[r2SCAN] BaCu2O4Sr [Amm2]: energy above hull = 21 meV/atom, cohesive energy = 4.75 eV/atom, density = 5.60 g/cm³
[r2SCAN] MoTaTi [C2/m]: nearest neighbours (Mo–Mo) = 2.69 Å, nearest neighbours (Ti–Mo) = 2.70 Å, nearest neighbours (Ta–Mo) = 2.73 Å
[r2SCAN+U+rVV10] Br6CrIn2Li [P21/c]: electrons per atom (filled shells, In 5s) = 2.0, band centre from the valence band top (filled shells, In 5s) = -2.23 eV, electrons per atom (filled shells, In 5p) = 0.8, electrons per atom (filled shells, Cr 3d) = 4.5, band centre from the valence band top (filled shells, Cr 3d) = -3.22 eV, electrons per atom (filled shells, Br 4p) = 5.4
[r2SCAN] AsAuSi [C2] (remark: signs depend on the cell's orientation): Pockels coefficient (r32) = 2.27 pm/V, Pockels coefficient (r43) = 2.23 pm/V, Pockels coefficient (r12) = -1.82 pm/V, Pockels coefficient (r61) = -1.14 pm/V, Pockels coefficient (r41) = -0.56 pm/V, Pockels coefficient (r63) = 0.51 pm/V
[r2SCAN] N3Sr3W [P63/m], (10-11) slab: work function = 2.58 eV
[r2SCAN+U] Cs2F6KV [R-3m]: vibrational free energy (50 K) = 37 meV/atom, vibrational free energy (100 K) = 32 meV/atom, vibrational free energy (200 K) = 13 meV/atom, vibrational free energy (298 K) = -17 meV/atom, vibrational free energy (600 K) = -150 meV/atom, vibrational free energy (1000 K) = -385 meV/atom
[r2SCAN with HSE06 band edges] Zn3BeSe4 [P-43m], Zn on Se's site: transition level above valence band (-1/-2) = 2.80 eV, transition level below conduction band (-1/-2) = 0.19 eV
[r2SCAN] Ga8Sc2Zn [P4/mmm]: plasma frequency = 5.81 eV, rms Fermi velocity = 8.08 ×10⁵ m/s, resistivity times mean free path = 12.7 ×10⁻¹⁶ Ω m², lowest plasma frequency = 5.63 eV, highest plasma frequency = 5.90 eV, resistivity times mean free path along best axis = 12.4 ×10⁻¹⁶ Ω m²
[GFN1-xTB (tight binding)] Nb6Ti [I4/mmm]: volume = 18.4 Å³/atom
[r2SCAN] Ca2NiRhSb2 [Ibam]: field gradient Vzz (Ca) = -0.87 ×10²¹ V/m², field gradient's asymmetry (Ca) = 0.07, quadrupole coupling size (Ca) = 0.857 MHz, highest NQR line (Ca) = 0.184 MHz, field gradient Vzz (Ni) = 3.53 ×10²¹ V/m², field gradient's asymmetry (Ni) = 0.57
[r2SCAN] AuCu2Zn [Pmmm]: formation energy = -0.09 eV/atom
[r2SCAN] strontium trisulfide (SrS3) [Aea2]: lattice constant a = 6.923 Å, lattice constant b = 8.128 Å, lattice constant c = 7.165 Å, density = 3.028 g/cm³, mean distance to the nearest neighbour = 2.305 Å, mean distance from S to its nearest neighbour = 2.072 Å
[r2SCAN+rVV10 with HSE06 band edges] P63/mmc MoTe2(0001) covered by R-3m KPrS2(0001), fit 2 (remark: 4f levels left out): valence offset (film less substrate) = 0.660 eV, conduction offset (film less substrate) = 2.53 eV
[r2SCAN+rVV10] BiCs2Li4Sb [Pmm2]: distance to the next valence band = 0.28 eV
[r2SCAN] SrCu3Ge4O12 [Im-3]: formation energy = -1.66 eV/atom
[r2SCAN+U] LMP (LiMnPO4) [Cmcm], (010) slab, terminated by a half layer of O, with Li beneath: outer atoms move out from slab middle (O) = -0.09 Å
[r2SCAN+rVV10] Ge2O5Sn [P-3]: formation energy = -1.77 eV/atom
[r2SCAN] WCrFeAl [F-43m]: calculated band gap = 0.00 eV
[r2SCAN] Ge2Sr3Zn [Pnma]: states at the Fermi level per eV per atom of its element (Sr 4d) = 0.35, states at the Fermi level per eV per atom of its element (Zn 3d) = 0.006, states at the Fermi level per eV per atom of its element (Ge 4s) = 0.007, states at the Fermi level per eV per atom of its element (Ge 4p) = 0.25
[r2SCAN with HSE06 band edges] Dion–Jacobson Ba2CsO10Ta3, N(O), site 2e at 0 0.5 0.5 (remark: further charges may be stable): zero phonon line (electron capture at charge 0) = 1.89 eV, mean phonon energy (electron capture at charge 0) = 56 meV, classical barrier to nonradiative capture (electron capture at charge 0) = 0.12 eV
[r2SCAN+SOC] CsGa7 [R-3m] (remark: The undoped crystal's own electrons and holes change the coefficient by 10 μV/K or more up to 10²⁰ per cm³ at 300 K, up to 10²⁰ at 600 K and up to 10²⁰ at 900 K, and the second set's often at heavier doping and lower temperature too. Those values, of which some even have their sign reversed, hang on the overlap, and on giving electrons and holes the same relaxation time. r2SCAN can close a real gap. HSE06 gives these bands no gap): undoped Seebeck coefficient with scattering by density of states (300 K) = 44 μV/K, undoped Seebeck coefficient with scattering by density of states (600 K) = 106 μV/K, undoped Seebeck coefficient with scattering by density of states (900 K) = 104 μV/K
[r2SCAN] Mg3MoN4 [Pmn21]: Frohlich coupling (hole) = 1.9, Frohlich coupling (electron) = 2.4
[r2SCAN+rVV10] Cr2S2IBr [Pmm2], at 600 K: lattice thermal conductivity (a) = 6.3 W/(m K), lattice thermal conductivity (b) = 4.2 W/(m K), lattice thermal conductivity (c) = 0.37 W/(m K)
[PBEsol+D3] ordered Ga0.2Al0.8N [I-4], +1% uniaxial strain along [110]: calculated smallest direct gap = 3.539 eV